DFT (PBEsol) predicts that RuCo2Ni [#156] has a volume of the unit cell (4 atoms) of 44.97 Å³ and a volume per atom of 11.24 Å³.
r2SCAN meta-GGA gives Ta13Mo3 [#38] a volume of the unit cell of 561.3 Å³, a number of atoms in the cell of 32 and a volume per atom of 17.54 Å³.
DFT (PBEsol) predicts that PbS2 [I4/mcm] has a volume of the unit cell of 274.4 Å³ and a number of formula units Z of 4.
DFT (PBEsol) gives Ba2LaTaO6 [#12] a volume of the unit cell of 317.0 Å³, a number of formula units Z of 2 and a volume per atom of 15.85 Å³.
r2SCAN meta-GGA predicts that AlGe [#8] has a volume of the unit cell (8 atoms) of 166.6 Å³.
r2SCAN meta-GGA gives delta-Ni2Al3 a volume of the unit cell of 67.60 Å³, a number of atoms in the cell of 5 and a volume per atom of 13.52 Å³.
r2SCAN meta-GGA gives MgNbCu4 [#216] a volume of the unit cell of 328.1 Å³ and a number of formula units Z of 4.
HSE12s gives Zr2Ta3Si4 [#14] a volume of the unit cell of 294.7 Å³ and a number of atoms in the cell of 18.
vdW-DF3-opt1 predicts that TiW2S2Se4 [#156] has a volume of the unit cell (Z = 1) of 182.9 Å³.
PET-OMat-S+D3(BJ) (machine-learned potential) predicts that wurtzite indium arsenide [#186] has a volume of the unit cell of 114.4 Å³ and a number of formula units Z of 2.
MACE-MPA-0 (machine-learned potential) predicts that normal spinel magnesium aluminate has a volume of the unit cell (56 atoms) of 543.2 Å³.
LDA+SOC predicts that Fr2LuInI6 [#225] has a volume of the unit cell (Z = 4) of 1782 Å³.